Within r2SCAN, Y<sub>2</sub>PS (R-3m) is found to have a density ρ of 4.53 g/cm^3, a decomposition energy (negative if stable) of -5 meV/atom, a cohesive energy per atom of 5.79 eV/atom and a DOS(E<sub>F</sub>) of 0.31 per eV per atom.

HfSb (P2<sub>1</sub>3) was studied in r2SCAN, where its free-carrier plasma frequency equals 4.1 eV, its rms electron speed at E<sub>F</sub> equals 0.60 ×10⁶ m/s, its density of states at the Fermi level for both spins equals 0.40 per eV per atom, its total e–ph coupling constant equals 0.31, its λ<sub>tr</sub> equals 0.31 and its median phonon energy weighted by α_tr²F(ω)/ω equals 14 meV.

Ti<sub>2</sub>Ta<sub>4</sub>W<sub>3</sub> (P-3m1) was studied in r2SCAN, where its d ln M/d ln V equals 4.29 and its K equals 210 GPa.

ZrNi2As2 (P-3m1) was studied in PET-OMat-S (machine-learned potential), where its wavenumber of the lowest-lying optical phonon at the Brillouin zone centre (negative if imaginary) equals 95.36 1/cm.

Within r²SCAN with spin–orbit coupling, electrons in CuSnSeF (P4/nmm) (remark: The undoped crystal's own electrons and holes change the coefficient by 10 μV/K or more up to 10¹⁸ per cm³ at 600 K and up to 10¹⁹ at 900 K, and the second set's often at heavier doping and lower temperature too. Those values hang on the gap, and on giving electrons and holes the same relaxation time. r2SCAN usually makes a gap too narrow. HSE06 gives these bands a gap of 1.23 eV) is found to have a maximum power factor divided by relaxation time at 300 K with a Seebeck coefficient magnitude of at least 100 μV/K of 16 ×10¹⁰ W/(m K² s).

La<sub>2</sub>PtCu (P2<sub>1</sub>/m) was studied in r2SCAN, where its absorptive part of the interband relative permittivity at 3 eV equals 10 and its absorptive part of the interband relative permittivity at 5 eV equals 7.2.

Within HSE06, CsRb2PbBr5 (Immm) is found to have a calculated E<sub>g</sub> (direct) of 3.47 eV, a calculated band gap including spin-orbit coupling of 2.77 eV and a calculated direct gap E<sub>g</sub>,dir with spin-orbit coupling included of 2.85 eV.

Within r²SCAN+rVV10 shifted to the HSE06 gap, Ba3AsP (Cmmm) is found to have a real part of the refractive index for E ∥ a at 589 nm of 2.94, a b-axis refractive index at 589 nm of 3.13 and a refractive index along the c axis at 589 nm of 3.17.

Within r²SCAN+rVV10, nickel monosulfide (P-3m1) is found to have a net magnetization of 0.00 Bohr magnetons per atom.

AgGa<sub>4</sub>Al<sub>7</sub> (P-3m1) was studied in r2SCAN, where its real dielectric function ε<sub>1</sub>(633 nm) equals -53 and its optical dielectric constant (imaginary part, 633 nm) equals 22.

Within r²SCAN+D4, Cd<sub>2</sub>AlBiO<sub>6</sub> (R3) is found to have an average electron effective mass of 0.20 m0.

Within WC, RuIr3 (Pmmm) is found to have a density of states within about 0.2 eV of the Fermi energy of 0.953 states/eV per atom and a Fermi velocity averaged over the Fermi surface of 5.418 10⁵ m/s.